Calculations on orthorhombic CeIrCu [Imma] with r²SCAN yield a cell volume V of 208.8 Å³, a number of formula units Z of 4 and a volume per atom of 17.40 Å³.

Calculations on rhombohedral Zn₂SSe [R3m] with GGA-PBEsol yield a cell volume (hexagonal axes) of 248.6 Å³ and a number of formula units Z of 3.

With r²SCAN+U, we obtain for rhombohedral TbFeO₃ [R-3] a cell volume V (hexagonal axes, Z = 6) of 369.9 Å³.

Calculations on rhombohedral BGa₄P₄Sb [R3m] with GGA-PBEsol yield a unit cell volume (hexagonal axes, Z = 3) of 594.2 Å³.

With r²SCAN, we obtain for delafossite YCuO2 [R-3m] a unit cell volume (hexagonal axes, Z = 3) of 183.7 Å³.

Calculations on orthorhombic ordered MgS₀.₂Te₀.₈ [Imm2] with SCAN+rVV10 yield a unit cell volume of 615.4 Å³ and a number of atoms in the cell of 20.

Calculations on rhombohedral CoAgSb₆ [R-3] with PET-OMat-S (machine-learned potential) yield a unit cell volume (hexagonal axes) of 602.6 Å³ and a number of formula units Z of 3.

With HSE, we obtain for Fe2VSn [Fm-3m] a unit cell volume (Z = 4) of 228.0 Å³.

With r²SCAN+rVV10, we obtain for trigonal Rb₆O₂Se [P31m] a unit cell volume (9 atoms) of 271.4 Å³ and a volume per atom of 30.16 Å³.

Calculations on trigonal Li₄PtAg₃AuSn₃ [P3m1] with r²SCAN yield a unit cell volume of 206.5 Å³, a number of formula units Z of 1 and a volume per atom of 17.21 Å³.

With GGA-PBE, we obtain for rhombohedral Ru₄PbSi₃ [R3] a unit-cell volume (hexagonal axes, 24 atoms) of 360.6 Å³.

With GGA-PBE, we obtain for EuRh2Be2 [I4/mmm] a volume of the conventional unit cell (Z = 2) of 154.9 Å³.

Calculations on tetragonal Ti₂Mo₂Cu [I4/mmm] with GGA-PBEsol yield a unit cell volume (10 atoms) of 148.2 Å³.

Calculations on half-Heusler TiCoAs [F-43m] with DFT-LDA yield a unit-cell volume (Z = 4) of 165.8 Å³ and a volume per atom of 13.82 Å³.

Calculations on rhombohedral RbGeCl₃ [R3m] with GGA-PBEsol yield a conventional cell volume (hexagonal axes, Z = 3) of 429.6 Å³.

With r²SCAN, we obtain for SrMgO2 [P4/mmm] a unit cell volume of 55.83 Å³, a number of atoms in the cell of 4 and a volume per atom of 13.96 Å³.

With r²SCAN, we obtain for tetragonal LiSr₂AgO₄ [P4/mmm] a unit cell volume of 111.1 Å³ and a number of formula units Z of 1.

Calculations on monoclinic Na₃SrNiGe [P2₁/m] with r²SCAN yield a unit cell volume (Z = 2) of 362.0 Å³.

With GGA-PBE, we obtain for tetragonal La₂VCrO₆ [P4/mmm] a unit cell volume (10 atoms) of 119.3 Å³.

Calculations on cubic SrIn₂O₄ [Fd-3m] with r²SCAN yield a unit cell volume of 849.5 Å³, a number of formula units Z of 8 and a volume per atom of 15.17 Å³.

With r²SCANh, we obtain for rhombohedral ordered Ga₀.₆Al₀.₄As₀.₈Sb₀.₂ [R3m] a cell volume V (hexagonal axes, 30 atoms) of 714.8 Å³ and a volume per atom of 23.83 Å³.

Calculations on monoclinic Sc₂SSeTe [Pm] with rev-vdW-DF2 yield a unit cell volume of 245.7 Å³, a number of formula units Z of 2 and a volume per atom of 24.57 Å³.

With TPSS, we obtain for antifluorite Mg₂Ge [Fm-3m] a unit-cell volume of 260.1 Å³ and a number of formula units Z of 4.

Calculations on orthorhombic SnZnSe₂ [Pmmn] with DFT-LDA yield a cell volume (8 atoms) of 196.9 Å³ and a volume per atom of 24.62 Å³.